rhombohedral intermetallic YbCuAl₂ [R3̄m] by r2SCAN => maximum phonon frequency 422 cm^-1, phonon band centre 182 cm^-1, TD derived from the average phonon frequency 348 K, widest phononic band gap 0 cm^-1, zero-point vibrational energy (ZPVE) 33.8 meV/atom, specific heat at constant volume at 298 K 0.318 J/g·K
monoclinic C₅H₈BF₃N₂ [P2₁/m] by r2SCAN+rVV10 (remark: has imaginary modes) => maximum phonon frequency 3297 cm^-1, frequency of the highest longitudinal optical (LO) mode at the Γ point 3296 cm^-1